| crystal | space group | system | functional | remark | result |
|---|---|---|---|---|---|
| Mg2AlSbO6 | R3 | - | DFT-r2SCAN | - | C11 360 GPa; C12 127 GPa; C13 109 GPa; C33 338 GPa; C44 113 GPa; C14 10.8 GPa |
| Pt3AgZn4 | Pmmm | - | DFT-r2SCAN | - | imaginary part of the interband dielectric function at 0.5 eV 69; imaginary part of the interband dielectric function at 0.75 eV 34; imaginary part of the interband dielectric function at 1 eV 16; imaginary part of the interband dielectric function at 1.25 eV 11; imaginary part of the interband dielectric function at 1.5 eV 10; imaginary part of the interband dielectric function at 2 eV 9.3 |
| Hf8MnB18 | R-3m | - | DFT-r2SCAN | - | atomic volume 9.8 Å3/atom |
| InGa5P6 | Pm | neutral Ga-site vacancy (V_Ga) (site 2 of 5), supercell of 24 atoms | vdW-DF-C09 | doubtful | net spin magnetisation per cell 0.462 μ_B; largest single-site spin moment (m_max) 0.127 μ_B |